Computed values

Pt7Cu/ZnO(10-10) by r2SCAN -> γ_int 1.59 J/m2
Zn2Cd3S2Te3 (Imm2) by PBE0-1/3 -> calculated E_gap 2.55 eV